Computed values

1. ordered Zr2.5Ti0.5Sn [Pm]: DFT (PBEsol) cell volume 168.3 Å³, number of atoms in the cell 8
2. ordered ScGa0.5Al0.5 [Cmcm]: r2SCAN meta-GGA volume of the conventional unit cell (16 atoms) 309.6 Å³, volume per atom 19.35 Å³
3. InAgBr2 [R3m]: DFT (PBEsol) unit cell volume (hexagonal axes) 423.2 Å³, number of formula units Z 3
4. CrMgO4 [Cmcm]: r2SCAN meta-GGA unit cell volume 289.2 Å³, number of atoms in the cell 24